Simulation summary

* monoclinic InPt₂Sr₂ (C2/c): r2SCAN meta-GGA ratio of the two largest principal plasma energies (smaller/larger) 0.75, planar-surface αs 44 %, daylight transmittance at a film thickness of 10 nm 31 %, plasmonic quality factor −ε1/ε2 at 633 nm 0.17, reflectance at 633 nm 55 %, 633 nm reflectivity contrast between light polarizations 20 points
* tetragonal SnAuMg₂ (P4/mmm): r2SCAN meta-GGA mean carrier speed at the Fermi energy 11.24 10⁵ m/s
* As₃₈S₆₂ glass (at.%): HSE06 hybrid DFT (remark: a learned potential made the glass) calculated energy gap excluding band tails 2.750 eV
* monoclinic Zn₂Ag₅F₁₂ (C2/m): r2SCAN shifted to the HSE06 gap index of refraction along b at a wavelength of 589 nm 1.98, n (λ = 589 nm, E at 36° to c) 1.49, index of refraction at 50° to the a-axis for a wavelength of 589 nm 1.74
* RbCr2SnO8 (C2/m): r2SCAN+U electronic density of states N(EF) with SO coupling 0.24 per eV per atom
* MnCa₂Br₆, neutral vacancy on the Br sublattice (V_Br) (next to 3 Ca) in a sheet, 27-atom supercell, referenced to the pure elements: r2SCAN meta-GGA formation enthalpy 4.9 eV
* triclinic CuY₃O₆ (P1̄): SevenNet-l3i5 (machine-learned potential) V/N 13 Å3/atom
* rhombohedral AlYLa₂O₆ (R3̄): r2SCAN meta-GGA hole eff. mass (directional harmonic avg.) 1.459 m0
* monoclinic MnBaSiSe₄ (P2₁/m): r2SCAN+rVV10 maximum spin moment within an atomic sphere 4.32 μ_B
* CuInGeSe4 (I-4), Mg on In's site, in the growth that favours it most: r2SCAN+rVV10 with HSE06 band edges defect formation energy at mid-gap 0.35 eV
* V₀.₂₅Ti₀.₇₅B₂ (P6/mmm), random-alloy phase: r2SCAN meta-GGA ⟨dNN(V–B)⟩ 2.35 Å, ⟨dNN(Ti–B)⟩ 2.36 Å
* orthorhombic RuLaGe₂ (Pnma), 99Ru Mössbauer resonance: r2SCAN meta-GGA isomer shift (IS) at the Ru site relative to Ru metal -0.45 mm/s, Ru quadrupole interaction eQV_zz -0.34 mm/s, zz component of the Ru electric-field-gradient tensor in its principal axis system -4.37 ×10²¹ V/m², asymmetry parameter of the electric field gradient at Ru 0.19
* tetragonal NH₄CrF₄ (P4₂/mbc): r2SCAN+U+rVV10 H NQCC (absolute value) 0.198 MHz, highest H NQR frequency 0.149 MHz, zz component of the Cr electric-field-gradient tensor in its principal axis system -4.18 ×10²¹ V/m², asymmetry parameter of the electric field gradient at Cr 0.03, Cr NQCC (absolute value) 15.2 MHz, highest Cr NQR frequency 7.58 MHz
* ScZnGa (P-6m2): r2SCAN meta-GGA zz component of the Sc electric-field-gradient tensor in its principal axis system -2.25 ×10²¹ V/m², asymmetry parameter of the electric field gradient at Sc 0.00, Sc NQCC (absolute value) 12.0 MHz, highest Sc NQR frequency 2.57 MHz, zz component of the Zn electric-field-gradient tensor in its principal axis system 5.00 ×10²¹ V/m², asymmetry parameter of the electric field gradient at Zn 0.00
* B1 CdTe: r2SCAN+rVV10 ΔEf -0.4 eV per atom; vs observed: CdTe (F-43m): formation enthalpy -92.47 kJ/mol
* cubic HgMg₃Se₄ (P4̄3m), Se-on-Hg antisite (Se_Hg): r2SCAN+rVV10 with HSE06 band edges (remark: further charges may be stable) unpaired electron number in the q = +2 state 0.00, unpaired electron number in the q = +1 state 1, unpaired electron number in the q = 0 state 0.00, unpaired electron number in the q = -2 state 0.00
* hexagonal SnTi₄SiC₂ (P6̄m2): r2SCAN meta-GGA CIELAB lightness L* 75, color coordinate a* -2, CIELAB b* (+ yellow, − blue) 0.00, C* (CIELAB color) 2
* hexagonal PtTiSi (P6̄2m): PET-MAD-S 1.6 (machine-learned potential) θD^el 369.8 K
* Heusler GaMnCo₂, Sb dopant on a Mn site (Sb_Mn), 1/8 substitution: r2SCAN meta-GGA electronic density of states near the Fermi level (within about 0.4 eV) 0.708 states/eV per atom, degree of spin polarisation around EF 7.06 %, total magnetization of the cell 33.64 μ_B, largest atomic spin magnetic moment 3.187 μ_B
* cubic Ga₆Rh₇Y₄ (Im3̄m): r2SCAN meta-GGA V/N 17 Å3/atom
* Li3MgHf8Zr4N16 (I4/mmm), wavelength: 633, thickness: 10: GGA-PBEsol 633 nm reflectivity contrast between light polarizations 4 points, average 400–700 nm optical absorption per particle volume for a small spherical nanoparticle in water 6.7 μm² per μm³, average 700–1350 nm optical absorption per particle volume for a small spherical nanoparticle in water 30.3 μm² per μm³, mean interband contribution to Im ε between 800 and 2500 nm 0.3
* orthorhombic Al₄Zn₄La₃ (Immm): r2SCAN meta-GGA relative change in magnetic moment per unit volumetric strain, (dM/M)/(dV/V) 0.23, B 68.1 GPa
* triclinic GdTl₂LiCl₆ (P1̄): r2SCAN+rVV10 zz component of the Gd electric-field-gradient tensor in its principal axis system 1.67 ×10²¹ V/m², asymmetry parameter of the electric field gradient at Gd 0.11, Gd NQCC (absolute value) 51.2 MHz, highest Gd NQR frequency 25.6 MHz
* (110)-oriented monoclinic IrCuSr₃O₆ surface (C2/c), top layer O, then Sr and, on the other side, top layer SrO, then O: r2SCAN meta-GGA mean surface energy γ 1.14 J/m², mean direction-averaged surface stress (tensile positive) 0.3 N/m